Au3Th6Y (P63mc, #186) / DFT (r2SCAN) / unit cell volume (20 atoms): 588.8 Å³
AlNi7 (I4/mmm, #139) / DFT-PBEsol / unit cell volume: 169.9 Å³ / number of formula units Z: 2
In3Zn3PtPd2Zr3 (Imm2, #44) / DFT (r2SCAN) / unit cell volume (Z = 2): 427.7 Å³ / volume per atom: 17.82 Å³
MnInF4 (P-43m, #215) / MACE-MPA-0 (machine-learned potential) / unit cell volume: 114.3 Å³ / number of formula units Z: 1